r²SCAN run on Zn5Au5Sr2(131) [Cmmm] finished: surface energy σ = 0.87 J/m^2
r²SCAN run on IrSiTe [P21/c], (100) surface, 11.5 Å film finished: surface energy σ = 0.82 J/m^2